{"formula": "RuCoPbO6", "sg": "P312", "xc": "r²SCAN", "conventional cell volume [Å³]": 108.0, "number of atoms in the cell": 9, "volume per atom [Å³]": 12.00}
{"formula": "Tm2S3", "sg": "P-1", "xc": "r²SCAN", "unit cell volume [Å³]": 363.8, "number of formula units Z": 3, "volume per atom [Å³]": 24.25}
{"formula": "MgZrRu4", "sg": "F-43m", "xc": "LDA", "unit-cell volume (Z = 4) [Å³]": 369.6, "volume per atom [Å³]": 15.40}
{"formula": "barium lanthanum oxide (BaLa₂O₄)", "sg": "C2/c", "xc": "r²SCAN", "unit cell volume [Å³]": 1671, "number of formula units Z": 12}
{"formula": "zirconium nickel oxide (Zr₃NiO)", "sg": "Cmcm", "xc": "r²SCAN", "unit-cell volume (20 atoms) [Å³]": 320.8}
{"formula": "Ca₅Pd₂In intermetallic", "sg": "I4/mcm", "xc": "r²SCAN", "unit cell volume [Å³]": 904.0, "number of formula units Z": 4}
{"formula": "radium lutetium bismuth oxide (Ra₂LuBiO₆)", "sg": "Fm3̄m", "xc": "HSE06", "volume of the unit cell (Z = 4) [Å³]": 635.6}
{"formula": "calcium copper oxide (Ca₂CuO₄)", "sg": "I4/mmm", "xc": "r²SCAN", "unit cell volume (Z = 2) [Å³]": 162.2}